ScNiAl (Pnma)
functional: DFT (r2SCAN)
colour parameter L*: 80
color coordinate a*: -4
colour coordinate b*: 4
C*: 5